DFT results

Crystal & Space group & Theory & Result \\
\hline
Na₁₆In₄GeTe₁₂ & I23 & hybrid DFT (HSE06) & volume of the conventional unit cell 2012 Å³; number of formula units Z 2 \\
TaNb2C2 & R-3m & BEEF-vdW & volume of the conventional unit cell (hexagonal axes) 194.4 Å³; number of atoms in the cell 15; volume per atom 12.96 Å³ \\
hexagonal pentatitanium trisilicide & - & DFT-PBEsol & volume of the conventional unit cell 240.5 Å³; number of formula units Z 2 \\
Ba₄SnBr₁₀ & I4/m & PET-OMat-S (machine-learned potential) & volume of the conventional unit cell 1143 Å³; number of formula units Z 2 \\
Ba₂SrCl₆ & Immm & PET-OMat-S (machine-learned potential) & volume of the conventional unit cell (18 atoms) 581.6 Å³ \\
V₂Mo₂Ge₃Si₅ & Amm2 & MACE-MPA-0 (machine-learned potential) & volume of the conventional unit cell 330.6 Å³; number of atoms in the cell 24 \\
ilmenite-type ZnGeO3 & R-3 & PET-OMAD-S (machine-learned potential) & volume of the conventional unit cell (hexagonal axes) 297.4 Å³; number of atoms in the cell 30 \\
GdCd4O(BO3)3 & Cm & B3LYP & volume of the conventional unit cell 448.6 Å³; number of atoms in the cell 36 \\
SrRhO₆At & P312 & hybrid DFT (HSE06) & volume of the conventional unit cell (Z = 1) 131.9 Å³ \\
Ge₂SbSe₃ & P2₁/m & rVV10 & volume of the conventional unit cell 328.4 Å³; number of atoms in the cell 12; volume per atom 27.36 Å³ \\
SrLaCdIn & F4̄3m & PET-MAD-S 1.6 (machine-learned potential) & volume of the conventional unit cell (Z = 4) 498.2 Å³ \\
CaMgSe₂ & Amm2 & PET-MAD-S 1.6 (machine-learned potential) & volume of the conventional unit cell 676.6 Å³; number of atoms in the cell 24 \\